compound	space group	method	result
CaZn₆Al intermetallic	P4/mmm	r²SCAN	unsigned quadrupole coupling constant (QCC) of Al 3.93 MHz; highest nuclear quadrupole resonance frequency of aluminum 1.18 MHz
CuMnVO4	Cmcm	r2SCAN+U	unsigned quadrupole coupling constant (QCC) of Mn 4.53 MHz; highest nuclear quadrupole resonance frequency of manganese 1.36 MHz; EFG V_zz (V) 0.42 ×10²¹ V/m²; η_Q(V) 0.91; unsigned quadrupole coupling constant (QCC) of V 0.524 MHz; highest nuclear quadrupole resonance frequency of vanadium 0.102 MHz
C6H8GdNO9S	P-1	r2SCAN+rVV10	unsigned quadrupole coupling constant (QCC) of Gd 171 MHz; highest nuclear quadrupole resonance frequency of gadolinium 92.9 MHz; EFG V_zz (S) -1.01 ×10²¹ V/m²; η_Q(S) 0.04; unsigned quadrupole coupling constant (QCC) of S 1.70 MHz; highest nuclear quadrupole resonance frequency of sulfur 0.851 MHz
lanthanum osmium aluminum boride LaOs₂Al₂B	P4/mmm	r²SCAN	unsigned quadrupole coupling constant (QCC) of Al 1.74 MHz; highest nuclear quadrupole resonance frequency of aluminum 0.522 MHz; EFG V_zz (B) 1.94 ×10²¹ V/m²; η_Q(B) 0.00; unsigned quadrupole coupling constant (QCC) of B 1.91 MHz; highest nuclear quadrupole resonance frequency of boron 0.953 MHz
BaNiZn₂Ga intermetallic	P4/mmm	r²SCAN	unsigned quadrupole coupling constant (QCC) of Ni 5.92 MHz; highest nuclear quadrupole resonance frequency of nickel 2.96 MHz; EFG V_zz (Zn) -11.3 ×10²¹ V/m²; η_Q(Zn) 0.02; unsigned quadrupole coupling constant (QCC) of Zn 33.4 MHz; highest nuclear quadrupole resonance frequency of zinc 10.0 MHz
palladium ruthenium telluride Pd₂RuTe₂	Ibam	r²SCAN	unsigned quadrupole coupling constant (QCC) of Ru 42.2 MHz; highest nuclear quadrupole resonance frequency of ruthenium 11.7 MHz; EFG V_zz (Te) -11.0 ×10²¹ V/m²; η_Q(Te) 0.41
barium nickel selenide BaNiSe₂	P4/nmm	r²SCAN	unsigned quadrupole coupling constant (QCC) of Ni 11.2 MHz; highest nuclear quadrupole resonance frequency of nickel 5.59 MHz
C₁₃H₈ClNO₃	P-1	r2SCAN+rVV10	unsigned quadrupole coupling constant (QCC) of Cl 71.0 MHz; highest nuclear quadrupole resonance frequency of chlorine 35.6 MHz
Ta₂Ni₃Al intermetallic	P6₃/mmc	r²SCAN	unsigned quadrupole coupling constant (QCC) of Ni 6.02 MHz; highest nuclear quadrupole resonance frequency of nickel 3.39 MHz; EFG V_zz (Al) -0.66 ×10²¹ V/m²; η_Q(Al) 0.00; unsigned quadrupole coupling constant (QCC) of Al 2.33 MHz; highest nuclear quadrupole resonance frequency of aluminum 0.699 MHz
BaAuInSn2	I4mm	r²SCAN	unsigned quadrupole coupling constant (QCC) of In 167 MHz; highest nuclear quadrupole resonance frequency of indium 27.8 MHz; EFG V_zz (Sn) -14.9 ×10²¹ V/m²; η_Q(Sn) 0.33
bismuth zirconium selenide BiZr₂Se₆	C2/m	r2SCAN+rVV10	unsigned quadrupole coupling constant (QCC) of Bi 160 MHz; highest nuclear quadrupole resonance frequency of bismuth 25.8 MHz
RbMgBrCl2	P4/mmm	r2SCAN+rVV10	unsigned quadrupole coupling constant (QCC) of Mg 2.45 MHz; highest nuclear quadrupole resonance frequency of magnesium 0.734 MHz; EFG V_zz (Br) 16.4 ×10²¹ V/m²; η_Q(Br) 0.00; unsigned quadrupole coupling constant (QCC) of Br 123 MHz; highest nuclear quadrupole resonance frequency of bromine 61.3 MHz
GeLaMn₂P	I4mm	r²SCAN	unsigned quadrupole coupling constant (QCC) of Mn 7.28 MHz; highest nuclear quadrupole resonance frequency of manganese 2.18 MHz; EFG V_zz (Ge) 13.4 ×10²¹ V/m²; η_Q(Ge) 0.00; unsigned quadrupole coupling constant (QCC) of Ge 63.3 MHz; highest nuclear quadrupole resonance frequency of germanium 10.6 MHz
TaMnNi₂ intermetallic	P4/mmm	r²SCAN	unsigned quadrupole coupling constant (QCC) of Mn 10.6 MHz; highest nuclear quadrupole resonance frequency of manganese 3.17 MHz; EFG V_zz (Ni) 2.30 ×10²¹ V/m²; η_Q(Ni) 0.09; unsigned quadrupole coupling constant (QCC) of Ni 9.00 MHz; highest nuclear quadrupole resonance frequency of nickel 4.51 MHz
GeLaTe₃	P2₁/c	r2SCAN+rVV10	unsigned quadrupole coupling constant (QCC) of Ge 23.3 MHz; highest nuclear quadrupole resonance frequency of germanium 3.82 MHz
Rb₂S₂SeZr	Cmcm	r2SCAN+rVV10	unsigned quadrupole coupling constant (QCC) of S 0.455 MHz; highest nuclear quadrupole resonance frequency of sulfur 0.229 MHz